With r2SCAN meta-GGA, we obtain for LiPdF4 (P21/c) a Néel temperature of 40 K, a mean-field transition temperature TMF of 85 K, a Weiss constant θ of -74 K, a spin-wave bandwidth of 46 meV and a maximum magnon propagation speed of 21 km s⁻¹.
With r2SCAN+rVV10, we obtain for trigonal Bi2IrSe5 (P-3m1) a magnetization M of 0.0 μB/atom.
With HSE06 hybrid DFT, we obtain for hexagonal ScPdSn (P-62m) (+2% axial strain in the [0001] direction) a N(E) within ~0.2 eV of EF of 0.247 states/eV per atom.
With r2SCAN with the coupling to phonons, we obtain for La6YS8 (Fm-3m) a r2SCAN Sommerfeld coefficient of 17.37 mJ/(mol K²).
Calculations on monoclinic Ba2NpZrO6 (C2/m) with r2SCAN meta-GGA yield a hole effective mass along a of 8.4 m_0 and a hole effective mass along the b axis of 8.6 m_0.
Calculations on orthorhombic Li8SnGeO8 (Amm2) (+4.5% [010]/[001] shear strain) with GW (G0W0 from r2SCAN) yield a theoretical bandgap energy of 6.0 eV.
With HSE06 hybrid DFT, we obtain for V substituting for Al in B2 NiAl (Pm-3m) (1 in 16) a N(E) within ~0.4 eV of EF of 0.305 states/eV per atom, a near-EF spin polarization of -1.78 %, a total spin moment per cell of 2.595 μB and a maximum spin magnetic moment on a single atom of 1.709 μB.
Calculations on I-42m Zr3GeO8(101) on P31c Si3N4(10-10) with r2SCAN+rVV10 yield a work of interfacial separation of 2.62 J/m^2, a minimum distance across the interface d_min of 1.57 angstrom and an interface dipole potential step ΔV of 0.208 eV.
With r2SCAN meta-GGA, we obtain for orthorhombic TaVB (Pnma) a K0 of 261 GPa.
With r2SCAN+rVV10, we obtain for hexagonal Hf2Fe3Si (P6_3/mmc) a mass density of 10.91 g/cm3, an energy above the lowest-energy combination of other phases of -19 meV per atom, an atomization energy per atom of 6.00 eV atom⁻¹ and a DOS at the Fermi level of 0.34 per eV per atom.
Calculations on ScGa2AlN4 (Cmmm) (+3% biaxial strain in the (010) plane, other dimensions held) with DFT (PBEsol) yield a strain energy of 23.78 meV per atom and an average in-plane stress (tensile positive) of 12.70 GPa.
With HSE06 hybrid DFT, we obtain for the (10-17) surface of rhombohedral tin diselenide (SnSe2) (R-3m) (top layer Se, then Sn, from the bulk band edges) a surface EA of 5.5 eV. Experiment gives SnSe2 (P-3m1) a surface electron affinity of 5.18 eV (n-type).